Crystal	Symmetry	Case	Method	Result
CsHf8Ti16C16S12(0001) surface	#187	slab: large	r2SCAN meta-GGA	hydrogen adsorption energy calculated with the r²SCAN functional -0.02 eV; ΔE_ads(OH) at the r²SCAN level 1.08 eV; atomic hydrogen adsorption energy minus OH adsorption energy from the r²SCAN meta-GGA -1.10 eV
MgZrAl	#189	-	r2SCAN meta-GGA	optical absorption per unit volume of a small spherical particle in water between 400 and 700 nm 16 μm²/μm³; optical absorption per unit volume of a small spherical particle in water between 700 and 1350 nm 4.6 μm²/μm³
Ba2SbI	R-3m	-	r2SCAN+rVV10	theoretical energy gap 1.19 eV
GeV(BO3)2	R-3	-	HSE06 hybrid DFT	theoretical energy gap 3.20 eV
Y3IrPt2Sn3	#189	-	r2SCAN meta-GGA	volume 21.5 A^3/atom
HfTiNi2Cu2Ga2	#115	-	r2SCAN meta-GGA	⟨q_Bader⟩(Hf) 1.54 e; ⟨q_Bader⟩(Ti) 1.37 e; ⟨q_Bader⟩(Ni) -0.83 e; ⟨q_Bader⟩(Cu) -0.51 e; ⟨q_Bader⟩(Ga) -0.12 e
V2Br3Cl3	#1	-	r2SCAN+U+rVV10 shifted to the HSE06 gap	optical absorption edge at 1 μm⁻¹ (direct transitions only) 2.81 eV; theoretical offset of the absorption onset above the band gap 0.03 eV; optical absorption edge at 10 μm⁻¹ (direct transitions only) 3.32 eV; direct absorption coefficient at 589 nm 0.00 per μm; η_max of an ideal 0.5 μm thick solar cell (direct transitions only) 6.6 %
BaCaTe2	P63/mmc	-	r2SCAN+rVV10	VB1–VB2 splitting 0.31 eV
KScTi2O6	C2/c	(001) surface, 11.7 Å film	HSE06 hybrid DFT	valence band maximum below the vacuum level 6.97 eV
Pd3Sn4	#12	-	r2SCAN meta-GGA	bulk modulus 104 GPa
C6H6O5S	P21/c	-	r2SCAN+rVV10	distance to the convex hull 269 meV/atom; crystal binding energy relative to isolated atoms 4.81 eV per atom; ρ 1.70 g cm⁻³
zinc-blende GeSi	F-43m	interstitial H	r2SCAN, against HSE06's band edges	E_C − E_D 0.63 eV; E_A − E_V 0.47 eV; ionisation energy of the defect's deepest level with respect to the closer band edge 0.47 eV; formation energy of interstitial H⁺ with the Fermi level at the valence band maximum 1.72 eV